Computed values

compound, space group, functional, result
Br8 Hg2 K1 Np1, P-1, r2SCAN+rVV10, unit cell volume (Z = 1) 411.1 Å³; volume per atom 34.26 Å³
As4 Cr1, C2/c, r2SCAN, volume of the unit cell (20 atoms) 403.2 Å³; volume per atom 20.16 Å³